MoCl3 (P-31c), element: Mo by r2SCAN+U+V => average linear-response Hubbard U (r2SCAN) 3.37 eV, mean linear-response V (metal–ligand, r2SCAN) 0.31 eV
spinel mercury thiochromite, element: Cr by r2SCAN+U+V => average linear-response Hubbard U (r2SCAN) 5.74 eV, mean linear-response V (metal–ligand, r2SCAN) 0.33 eV